At the DFT (r2SCAN) level, Zn3Ga2 (#166) shows an energy above the convex hull of 83 meV/atom, an atomization energy per atom of 1.94 eV/atom, an electronic DOS g(E_F) of 0.22 per eV per atom, a γ_bare of 2.55 mJ/(mol K²) and a density ρ of 7.14 g cm⁻³.
At the DFT (r2SCAN) level, Fe2P-type Pd2Ge shows a C_p(300 K) of 74.7 J/(mol K), a gravimetric heat capacity (T = 300 K) of 0.261 J/(g K) and a molar electronic heat capacity C_e of 0.6 J/(mol K).
At the PBEsol+DMFT level, TaTiMoPd (#99) (under +1.5% shear between [100] and [001]) shows an electronic specific-heat coefficient γ of 7.728 mJ/(mol K²).
When CePt3Si (P4mm) is measured, the Sommerfeld coefficient is 390 mJ/(mol K²) (CePt3B type, normal state). At the DFT (r2SCAN) level, CePt3Si (P4mm) shows an energy above the convex hull of 0.0 meV/atom, an atomization energy per atom of 6.29 eV/atom, an electronic DOS g(E_F) of 0.83 per eV per atom, a γ_bare of 9.75 mJ/(mol K²), a density ρ of 13.64 g cm⁻³ and a spin-orbit-corrected formation energy per atom of -1.132 eV/atom.